Simulation summary

When K5Co2F12 (space group C2/m) is calculated with r2SCAN+U (remark: the magnetic order is undecided), the total magnetic moment per formula unit is 1.00 μ_B. We ran r²SCAN on LuNi4Si (space group #65) and found that its total magnetic moment per formula unit is 0.00 μ_B. We ran r2SCAN+U+rVV10 on CaCu2MnTc4O12 (space group #71) (remark: the magnetic order is undecided) and found that its total magnetic moment per formula unit is 0.00 μ_B. We ran r²SCAN on BaSrZr2O6 (space group #107) and found that its total magnetic moment per formula unit is 0.00 μ_B. When Sr16Sc7TiW8O48 (space group #2) is calculated with r2SCAN+U (remark: the magnetic order is undecided), the total magnetic moment per formula unit is 9.00 μ_B. When MnFeAuC (space group #10) is calculated with LDA (remark: another spin order may be lower), the total magnetic moment per formula unit is 4.19 μ_B. We ran PBE0 on SrThF6 (space group #187) and found that its total magnetic moment per formula unit is 0.00 μ_B. We ran WC on CoNi3 (space group #139) and found that its total magnetic moment per formula unit is 3.60 μ_B.